Calculated properties

Q: What does a learned potential, harmonic, on a structure that the potential relaxed and DFT didn't give for Ca6Se3F8 (Pmm2)?
A: The lowest optical phonon at Γ (negative if imaginary) by a learned potential is 49 cm⁻¹, the highest phonon at Γ without the LO shift by a learned potential is 428 cm⁻¹, the lowest phonon among the waves that double the cell (negative if imaginary) by a learned potential is 23 cm⁻¹, the most imaginary phonon (negative, or 0 if there is none) by a learned potential is 0 cm⁻¹, the top of the phonon spectrum by a learned potential is 444 cm⁻¹ and the mean phonon frequency by a learned potential is 221 cm⁻¹.

Task: estimate the a learned potential, harmonic, on a structure that the potential relaxed and DFT didn't result for WSi15C16 (Cm) (element: W).
Answer: lowest optical phonon at Γ (negative if imaginary) by a learned potential 115 cm⁻¹, highest phonon at Γ without the LO shift by a learned potential 884 cm⁻¹, lowest phonon among the waves that double the cell (negative if imaginary) by a learned potential 92 cm⁻¹, most imaginary phonon (negative, or 0 if there is none) by a learned potential 0 cm⁻¹, top of the phonon spectrum by a learned potential 956 cm⁻¹ and mean phonon frequency by a learned potential 583 cm⁻¹

Q: What does a learned potential, harmonic, on a structure that the potential relaxed and DFT didn't give for AgIn2AlO5 (P-6m2)?
A: The lowest optical phonon at Γ (negative if imaginary) by a learned potential is 70 cm⁻¹, the highest phonon at Γ without the LO shift by a learned potential is 738 cm⁻¹, the lowest phonon among the waves that double the cell (negative if imaginary) by a learned potential is 15 cm⁻¹, the most imaginary phonon (negative, or 0 if there is none) by a learned potential is 0 cm⁻¹, the top of the phonon spectrum by a learned potential is 799 cm⁻¹ and the mean phonon frequency by a learned potential is 365 cm⁻¹.

Task: estimate the a learned potential, harmonic, on a structure that the potential relaxed and DFT didn't result for BSF7 (I23).
Answer: lowest optical phonon at Γ (negative if imaginary) by a learned potential 37 cm⁻¹, highest phonon at Γ without the LO shift by a learned potential 1205 cm⁻¹, lowest phonon among the waves that double the cell (negative if imaginary) by a learned potential -6 cm⁻¹ and top of the phonon spectrum by a learned potential 1229 cm⁻¹

Task: estimate the a learned potential, harmonic, on a structure that the potential relaxed and DFT didn't result for NiAl8Ge (P4/mmm).
Answer: lowest optical phonon at Γ (negative if imaginary) by a learned potential -37 cm⁻¹, highest phonon at Γ without the LO shift by a learned potential 310 cm⁻¹, lowest phonon among the waves that double the cell (negative if imaginary) by a learned potential -34 cm⁻¹, most imaginary phonon (negative, or 0 if there is none) by a learned potential -37 cm⁻¹ and top of the phonon spectrum by a learned potential 337 cm⁻¹